First-principles data

DFT-PBEsol gives WC-type MoN in P-6m2 (+1.5% shear strain between [1-100] and [11-20]) a lowest optical phonon at the zone centre (negative if imaginary) of 506.9 cm⁻¹. r2SCAN+D3(BJ) predicts that Al1 Li1 O4 Zn2 in I-42m, No. 121 has a lowest optical phonon at the zone centre (negative if imaginary) of 160.5 cm⁻¹, a mean electronic relative permittivity of 3.300, a long-wavelength refractive index (mean over directions) of 1.817 and a birefringence (extraordinary less ordinary index) of -0.001. SevenNet-0 (machine-learned potential) gives Ba1 Ga5 Ni2 in Immm, No. 71 a lowest optical phonon at the zone centre (negative if imaginary) of 16.44 cm⁻¹. PET-OMAD-S (machine-learned potential) gives LaPtP in P-6m2 a lowest optical phonon at the zone centre (negative if imaginary) of 93.11 cm⁻¹. DFT-PBEsol predicts that N3 Y1 Zr2 in I4/mmm, No. 139 ((001)-plane biaxial strain: -1%) has a lowest optical phonon at the zone centre (negative if imaginary) of 178.0 cm⁻¹. DFT-PBEsol predicts that HgSn4S5 in R-3m (on the lattice of PbSn4S5) has a lowest optical phonon at the zone centre (negative if imaginary) of -38.09 cm⁻¹. DFT-HSE06 gives Mg1 Na2 S4 Sn1 in I-4, No. 82 (remark: doubtful: it relaxed to a cell whose proportions differ from the given one's by over 8%) a lowest optical phonon at the zone centre (negative if imaginary) of 92.96 cm⁻¹. HISS gives sodium ozonide in P2_1, No. 4 (P = 20 GPa) (remark: doubtful: the cell's symmetry or starting geometry may have kept it from a lower structure) a lowest optical phonon at the zone centre (negative if imaginary) of 85.38 cm⁻¹.